Computed values

Crystal; Space group; Method; Result
Hf6FeZn2; P-62m; r2SCAN + SOC; "magnetocrystalline anisotropy energy per unit volume 0.44 MJ/m³; magnetocrystalline anisotropy energy 0.48 meV per magnetic atom"
FeRh6Al; C2/m; r2SCAN + SOC; "magnetocrystalline anisotropy energy per unit volume 0.38 MJ/m³; magnetocrystalline anisotropy energy 0.26 meV per magnetic atom"
Y2Mn3Al; R-3m; r2SCAN + SOC; "magnetocrystalline anisotropy energy per unit volume 0.43 MJ/m³; magnetocrystalline anisotropy energy 0.11 meV per magnetic atom"
VI2Br; Amm2; r2SCAN + SOC; "magnetocrystalline anisotropy energy per unit volume 0.71 MJ/m³; magnetocrystalline anisotropy energy 0.60 meV per magnetic atom"
Cr2NiIr9; P4/mmm; r2SCAN + SOC; "magnetocrystalline anisotropy energy per unit volume -3.07 MJ/m³; magnetocrystalline anisotropy energy -1.0 meV per magnetic atom; spin part of the magnetisation 0.09 T"
Cr3SBr7; P3m1; r2SCAN + SOC; "magnetocrystalline anisotropy energy per unit volume 0.032 MJ/m³; magnetocrystalline anisotropy energy 0.018 meV per magnetic atom; spin part of the magnetisation 0.38 T"
VMoS4; P-6m2; r2SCAN + SOC; "magnetocrystalline anisotropy energy per unit volume -0.18 MJ/m³; magnetocrystalline anisotropy energy -0.12 meV per magnetic atom; spin part of the magnetisation 0.10 T"
Ti2VSb; P42/mmc; r2SCAN + SOC; "magnetocrystalline anisotropy energy per unit volume -0.15 MJ/m³; magnetocrystalline anisotropy energy -0.064 meV per magnetic atom"
Li2CrCl4; C2/m; r2SCAN + SOC; "magnetocrystalline anisotropy energy per unit volume 0.38 MJ/m³; magnetocrystalline anisotropy energy 0.33 meV per magnetic atom"
Sr3Mn2TiO9; P-3m1; r2SCAN + SOC; "magnetocrystalline anisotropy energy per unit volume -0.026 MJ/m³; magnetocrystalline anisotropy energy -0.013 meV per magnetic atom"
La2MnNi3P4; P-4m2; r2SCAN + SOC; "magnetocrystalline anisotropy energy per unit volume -0.25 MJ/m³; magnetocrystalline anisotropy energy -0.25 meV per magnetic atom"
Y2RhPt9; P4/mmm; r2SCAN + SOC; "magnetocrystalline anisotropy energy per unit volume -2.39 MJ/m³; magnetocrystalline anisotropy energy -3.0 meV per magnetic atom; spin part of the magnetisation 0.17 T"
Ba2Mn2As2O; C2/m; r2SCAN + SOC; "magnetocrystalline anisotropy energy per unit volume 0.25 MJ/m³; magnetocrystalline anisotropy energy 0.13 meV per magnetic atom"
TiCoPd2; P4/mmm; r2SCAN + SOC; "magnetocrystalline anisotropy energy per unit volume 0.47 MJ/m³; magnetocrystalline anisotropy energy 0.16 meV per magnetic atom; spin part of the magnetisation 0.17 T"
C10H12Cl4MnN2; P-1; r2SCAN + SOC; "magnetocrystalline anisotropy energy per unit volume 0.0033 MJ/m³; magnetocrystalline anisotropy energy 0.0075 meV per magnetic atom; spin part of the magnetisation 0.16 T"
Ag3Fe(CN)6; P-31m; r2SCAN + SOC; "magnetocrystalline anisotropy energy per unit volume 0.0090 MJ/m³; magnetocrystalline anisotropy energy 0.016 meV per magnetic atom"